Calculated properties

PBE run on InGaAlAs3 in Imm2 finished: conventional cell volume = 306.2 Å³, number of atoms in the cell = 12
r²SCAN run on AgAuCu2In8 in I4/mmm finished: unit cell volume = 534.6 Å³, number of atoms in the cell = 24
r2SCAN+rVV10 run on tetragonal SrWO4 finished: conventional cell volume (24 atoms) = 346.3 Å³
PBEsol run on CuO in C2/m finished: volume of the conventional unit cell (8 atoms) = 78.35 Å³
r²SCAN run on NpCoBeP2 in I-4m2 finished: unit cell volume = 142.0 Å³, number of formula units Z = 2, volume per atom = 14.20 Å³
r²SCAN run on Mg4IrPtAl2 in P-6m2 finished: cell volume = 140.6 Å³, number of atoms in the cell = 8, volume per atom = 17.58 Å³
PBE run on Fe5MnO8 in F-43m finished: unit cell volume (56 atoms) = 597.5 Å³
r2SCAN+rVV10 run on HgZn2F6 in Pnma finished: unit cell volume (Z = 4) = 445.0 Å³
HSE06 run on AgAlGe2P4 in I-42m finished: unit cell volume = 330.6 Å³, number of formula units Z = 2, volume per atom = 20.66 Å³
r²SCAN run on full-Heusler YPd2Bi finished: volume of the unit cell (16 atoms) = 328.5 Å³
r²SCAN run on K2AcIO6 in Fm-3m finished: volume of the unit cell (Z = 4) = 644.8 Å³
r²SCAN run on Y5Zn in P4/mmm finished: volume of the unit cell (6 atoms) = 179.5 Å³
PET-OMat-S (machine-learned potential) run on TiWNi4 in C2/m finished: conventional cell volume (12 atoms) = 148.2 Å³, volume per atom = 12.35 Å³
r²SCAN run on Ti2FeRu4RhB2 in P2/m finished: unit-cell volume (20 atoms) = 247.6 Å³
r2SCAN+U run on Mn2MoO4 in Fd-3m finished: volume of the conventional unit cell (Z = 8) = 680.4 Å³
LDA run on AlSe in Fm-3m finished: cell volume V (8 atoms) = 154.5 Å³
EAM (force field) run on Fe3Pt6NiAg2 in C2/m finished: unit cell volume (Z = 2) = 329.3 Å³
r2SCAN+D3(BJ) run on Cu8In in I4/mmm finished: unit cell volume = 219.9 Å³, number of atoms in the cell = 18
r2SCAN+rVV10 run on Pr13In4As10 in Immm finished: unit cell volume = 1540 Å³, number of formula units Z = 2
PBEsol+D3(BJ) run on wurtzite-derived Mg2SbN3 finished: conventional cell volume = 317.6 Å³, number of atoms in the cell = 24
HSE06 run on Ti2NbAl5 in Pmm2 finished: unit cell volume (8 atoms) = 127.1 Å³
PBEsol run on Sr2Y2O5 in P4/mmm finished: cell volume V (9 atoms) = 149.2 Å³
r²SCAN run on Sc2O3 in C2/m finished: cell volume (20 atoms) = 240.4 Å³
PBE run on Ge2Pb5C in Pm finished: unit cell volume (8 atoms) = 231.8 Å³, volume per atom = 28.97 Å³